Calculated properties

r²SCAN+U gives AuCrF<sub>6</sub> [#148] an Au RMS displacement per axis at 298 K of 0.079 Å, a Cr RMS displacement per axis at 298 K of 0.078 Å and a F RMS displacement per axis at 298 K of 0.111 Å.